According to r²SCAN, TaMn4Ru (space group F-43m) has a calculated Eg (with SOC) of 0.00 eV. At the r2SCAN+rVV10 level, SrY5Te6 (space group C2/m) shows a density of electronic states at εF of 0.47 per eV per atom. At the rev-vdW-DF2 level, B2NP (space group P-4m2) (+0.8% biaxial strain in the (001) plane) shows a harmonic mean of the directional hole effective masses of 0.291 m_e. According to r²SCAN, Ca2Si5N8 (space group Cc) (at 600 K) has a 3rd-order/2nd-order force ratio in percent for thermal displacements with classical statistics of 17, a percentage of the inverse lifetime of heat-carrying phonons due to four-phonon collisions of 19 and a tunnelling contribution as a percentage of thermal conductivity of 32. At the r²SCAN level, the (10-10) surface of ThMn2Al3 (space group P6/mmm) shows a surface energy of 1.50 J/m². At the r²SCAN level, La2Zn3 (space group Fdd2) shows a width of the energy range where the principal components of Re ε differ in sign of 0.00 eV and a mean imaginary part of the interband dielectric function from 800 to 2500 nm of 55. According to r2SCAN+U+rVV10, CuGa2(SeO3)4 (space group P21/c) has a ρ_calc of 4.61 g cm⁻³ and a decomposition energy (negative if stable) of -15 meV atom⁻¹. At the r²SCAN level, V4SiC2As (space group P-6m2) shows an E_f of -0.58 eV per atom. At the r2SCAN+rVV10 level, BaCu2O2 (001)/Si (110), coincidence cell 3 shows a W_sep of 1.76 J/m², a smallest cross-interface atomic separation of 1.68 angstrom and an interface dipole of -3.23 eV. At the r²SCAN level, Na3AuS2 (space group R-3c) shows an E_f of -1.06 eV per atom. At the r²SCAN level, Ca2AgGeSi2 (space group Fmmm) shows a n(Ag 4d) per atom summed over filled states of 9.8, an occupied Ag 4d band center relative to the Fermi level of -5.86 eV, a n(Ge 4s) per atom summed over filled states of 1.4, an occupied Ge 4s band center relative to the Fermi level of -9.26 eV, a n(Ge 4p) per atom summed over filled states of 3.6 and an occupied Ge 4p band center relative to the Fermi level of -3.13 eV. According to r²SCAN, the (111) surface of URh6Sn (space group P4/mmm) has a vacuum work function of 4.14 eV. According to GAM, WC-type ZrTe has a lowest q = 0 optical phonon frequency ν_opt (minus sign if imaginary) of 192.8 cm^-1. According to SevenNet-l3i5 (machine-learned potential), Mg3VNi4 (space group R-3m) (-2.4% uniaxial strain along [11-20], other dimensions held) has an energy relative to the unstrained structure of 4.537 meV atom⁻¹ and a stress along the uniaxial loading direction (positive for tension) of -4.528 GPa. According to r2SCAN+rVV10 shifted to the HSE06 gap, Zr3Br4Cl2 (space group P3m1) has a calculated E_onset − Eg of 0.77 eV, a direct optical absorption onset E_onset at 10 μm⁻¹ of 1.97 eV and a η_max of an ideal 0.5 μm thick solar cell (direct transitions only) of 12.8 %. According to r²SCAN, TiNi2Cu (space group Pmmn) has a percent a-axis strain at 1% volumetric strain of 0.33, a percentage b-axis strain at 1% volumetric strain of 0.35 and a percent expansion of the c axis for 1% volume expansion of 0.32.